Calculated properties

Calculations on Sc3RhSi3 [Pnma] with r2SCAN yield a convex hull distance ΔE_hull of 0.0 meV/atom, a cohesive energy Ec of 5.52 eV per atom, a DOS at EF of 0.44 per eV per atom, a band-structure Sommerfeld coefficient γ_band of 7.21 mJ/(mol K²) and a volumetric mass density of 4.47 g/cm^3.
With PBEsol, we obtain for SiSeS [I2_12_12_1, no. 24] an average linear thermal expansion coefficient at room temperature of 10.80 ppm/°C, a mean Gruneisen parameter ⟨γ⟩ (300 K) of 0.504, a constant-pressure heat capacity at room temperature of 64.50 J/(mol K) and a S_298.15 of 85.65 J/(mol K).
Calculations on Cu2GaBSe4 [I-4] with r2SCAN yield a constant-volume heat capacity at 50 K of 55.2 J/(mol K), a constant-volume heat capacity at 100 K of 115.2 J/(mol K), a constant-volume heat capacity at 200 K of 162.4 J/(mol K), a constant-volume heat capacity at 298 K of 180.0 J/(mol K), a constant-volume heat capacity at 600 K of 193.6 J/(mol K) and a constant-volume heat capacity at 1000 K of 197.6 J/(mol K).
With r2SCAN, we obtain for In3Nb4Sc2C3 [C2/c, no. 15] a convex hull distance ΔE_hull of 0.0 meV/atom, a cohesive energy Ec of 5.95 eV per atom, a DOS at EF of 0.45 per eV per atom, a band-structure Sommerfeld coefficient γ_band of 12.8 mJ/(mol K²) and a volumetric mass density of 7.05 g/cm^3.